AM05 predicts that WNa3O4Cl (space group P4/nmm) has a conventional cell volume of 308.7 Å³ and a number of atoms in the cell of 18. r2SCAN gives Al5Cu6 (space group Cmmm) a cell volume (Z = 2) of 295.0 Å³. HSE06 predicts that V2Er (space group P6/mmm) has a cell volume V (Z = 1) of 53.99 Å³ and a volume per atom of 18.00 Å³. r2SCAN+rVV10 gives 4Hc-TaSe2 (space group P63mc) a unit cell volume of 267.6 Å³ and a number of atoms in the cell of 12. PBEsol gives Ta5Ge (space group P2/m) a volume of the unit cell of 102.8 Å³, a number of atoms in the cell of 6 and a volume per atom of 17.14 Å³. HSE06+D3 predicts that RbAgTe (space group P4/nmm) has a volume of the unit cell (Z = 2) of 181.6 Å³. MACE-MPA-0 (machine-learned potential) gives CuCoTi2 (space group P4/mmm) a volume of the unit cell (4 atoms) of 55.45 Å³ and a volume per atom of 13.86 Å³. PBE predicts that FeCr2As12 (space group P21/c) has a unit cell volume of 584.4 Å³ and a number of formula units Z of 2. PBE predicts that Cu3OsHf4 (space group P4/mmm) has a unit cell volume of 137.4 Å³, a number of atoms in the cell of 8 and a volume per atom of 17.17 Å³. r2SCAN+rVV10 gives PtNaKTe2 (space group Cmc21) a unit cell volume of 618.8 Å³, a number of formula units Z of 4 and a volume per atom of 30.94 Å³. r2SCAN+rVV10 gives SiTe3 (space group Pnma) a cell volume of 533.3 Å³, a number of atoms in the cell of 16 and a volume per atom of 33.33 Å³. MACE-MPA-0 (machine-learned potential) gives zinc blende GaAs a volume of the unit cell of 189.0 Å³, a number of atoms in the cell of 8 and a volume per atom of 23.63 Å³. HSE06 gives LiMgNiZn3 (space group C2) a unit cell volume (24 atoms) of 361.7 Å³. MACE-MPA-0 (machine-learned potential) predicts that Al8RhRu3 (space group C2/m) has a unit-cell volume (Z = 2) of 331.2 Å³. MACE-MPA-0 (machine-learned potential) gives Pb2SnNb3O9 (space group P-3m1) a unit cell volume (Z = 1) of 209.2 Å³ and a volume per atom of 13.95 Å³. MS0 gives Al2GaInN4 (space group R3m) a volume of the unit cell (hexagonal axes, 24 atoms) of 285.4 Å³.